{"compound": "aluminum telluride Al2Te5", "space_group": "I4/m, tetragonal", "method": "PET-OMat-S (machine-learned potential)", "cell volume (14 atoms) [Å³]": 481.0}
{"compound": "Hf-Co-Rh compound Hf2CoRh", "space_group": "P4/mmm, tetragonal", "method": "PBEsol", "cell volume (4 atoms) [Å³]": 63.61}